Computed values

AgCdInS3 (space group C2221) by HSE06+D3 → total magnetic moment 0.00 μB/formula unit